Computed values

According to DFT-PBEsol, Ga₂Al₂PN₃ (Pmm2) has an incompressibility of 150 GPa.
At the DFT-r2SCAN level, Ba₃H₅I (Cmcm) shows a DOS effective mass m_d* of the conduction band of 0.88 m0, an effective DOS N_c (T = 300 K) of 2.1e+19 per cm³, an energy separation between the two lowest conduction bands of 0.39 eV, a hole eff. mass of 1.2 m0, a density of states effective mass of holes of 1.7 m0 and a N_v at 300 K of 5.7e+19 per cm³.
At the GFN1-xTB (tight binding) level, InGa₂BP₄ (R3m) (-0.5% biaxial strain in the (0001) plane) shows a cell volume per atom of 20 Å3/atom.
At the DFT-r2SCAN level, Ni₂Pt₈Ge (C2/m) shows a cell volume per atom of 15 Å3/atom.
At the r²SCAN+U+rVV10 level, CsCaMnCl₆ (C2) shows a Mn local moment of 3.78 Bohr magnetons.
At the GW (G₀W₀@r²SCAN) level, SiO₂ (C222₁) shows a theoretical E_gap of 9.6 eV. As measured, SiO2 (quartz, P3121) has a band gap of 9.0 eV (approximate).
At the r²SCAN + spin-orbit coupling level, electrons as charge carriers in Ag₄CdGe₂S₇ (Cc) shows a maximum S²σ/τ at 300 K of 1.7 ×10¹⁰ W/(m K² s), a maximum S²σ/τ at 600 K of 4.5 ×10¹⁰ W/(m K² s) and a maximum S²σ/τ at 900 K of 7.7 ×10¹⁰ W/(m K² s).
At the r²SCAN+rVV10 with HSE06 band edges level, F-43m GaN(110) on I4/m Ga2Te5(101) shows a VBO (GaN relative to Ga₂Te₅) of -1.05 eV and a CBO (GaN relative to Ga₂Te₅) of 0.459 eV.
According to r²SCAN+U shifted to the HSE06 gap, CuCoF₅ (C2/c) has a static refractive index n(0) of 1.65, an ε_∞ of 2.73, a refractive index n (λ = 589 nm) of 1.69, a birefringence Δn at long wavelengths of 0.246, a 589 nm birefringence of 0.288 and an Abbe number (ν_d) of 21.
At the DFT-HSE06 level, Ba₂AuScO₄ (P4/mmm) shows a theoretical smallest direct gap of 3.10 eV and a theoretical band gap including spin-orbit coupling of 2.90 eV.
According to r²SCAN+rVV10 shifted to the HSE06 gap, Sc2Te3 (R-3c) has a theoretical onset–gap separation (E_onset − E_gap) of 0.20 eV, a direct absorption edge (α = 10 μm⁻¹) of 1.81 eV, a direct contribution to the absorption coefficient at 589 nm of 32 per μm and a maximum theoretical PV efficiency for a 0.5-micrometer-thick absorber (direct absorption only) of 25.8 %.
According to DFT-r2SCAN, Cs2NaPu3O12 (R-3m) has a J_s of 0.036 T.